β-LiSn, neutral tin vacancy defect (VSn) (site 2 of 2), 24-atom cell by r2SCAN → D(E) averaged from about 0.4 eV below to about 0.4 eV above EF 0.254 states/eV per atom
orthorhombic Ta5Mo3 (#25) by r2SCAN → D(E) averaged from about 0.4 eV below to about 0.4 eV above EF 0.867 states/eV per atom